[HSE06] Ba2YOsO6 (Fm-3m), (110) surface, 8.8 Å film (remark: not the ground state): computed bandgap energy = 0.0 eV
[PBEsol] Sn5Ge7 (Cm, monoclinic): E_form = 0.1 eV per atom
[DD-r2SCANH] V2O5 (P4/n, tetragonal): computed bandgap energy = 3.0 eV; vs lab value: V2O5 (phase not stated): optical gap 2.2 eV (undoped)
[r2SCAN and r2SCAN+rVV10] AuBr (P42/ncm, tetragonal): electronic contribution to the dielectric constant = 5.82, ε_ion = 0.95, n = 2.41, refractive index anisotropy (Δn) = 0.348, sub-bandgap reflectance = 0.171, high-frequency polarizability α_∞ = 8.01 Å³ per formula unit